rutile osmium(IV) oxide, at 15 gigapascals
functional: GGA-PBE
N(E) within ~0.2 eV of E_F: 0.431 states/eV per atom